Calculations on Fe4HfMn [F-43m, cubic] with the RPA on formation and cohesion (on r2SCAN's orbitals) yield an E_coh (RPA) of 4.44 eV/atom. Calculations on BaSn3S4 [Pm] with the RPA on formation and cohesion (on r2SCAN's orbitals) yield an E_coh (RPA) of 3.82 eV/atom. Calculations on cubic BaO3Zr [Pm-3m, cubic] with the RPA on formation and cohesion (on r2SCAN's orbitals) yield an E_coh (RPA) of 6.61 eV/atom. Calculations on B6Ca7O18Zr [R-3, rhombohedral] with the RPA on formation and cohesion (on r2SCAN's orbitals) yield an E_coh (RPA) of 6.11 eV/atom. With the RPA on formation and cohesion (on r2SCAN's orbitals), we obtain for Y3ZrO6 [R-3] an E_coh (RPA) of 7.04 eV/atom. With the RPA on formation and cohesion (on r2SCAN's orbitals), we obtain for B2MgO6Sn [R-3, rhombohedral] an E_coh (RPA) of 5.63 eV/atom. With the RPA on formation and cohesion (on r2SCAN's orbitals), we obtain for B6S [Pbcm, orthorhombic] an E_coh (RPA) of 5.49 eV/atom and a formation energy in the random phase approximation of -0.31 eV/atom. Calculations on (NO)(BrF4) [I4cm] with the RPA on formation and cohesion (on r2SCAN's orbitals) yield an E_coh (RPA) of 2.27 eV/atom and a formation energy in the random phase approximation of -0.66 eV/atom.